Computed values

ordered Co$_{3}$Al$_{0.5}$Ga$_{0.5}$ (P4/mmm), (110) biaxial strain, ε = +0.75%
functional: PBEsol+DMFT
largest long-lived d-shell local moment in the paramagnetic state: 0.842 μ_B
largest equal-time local magnetic moment of any d shell: 1.603 μ_B
effective mass enhancement: 2.028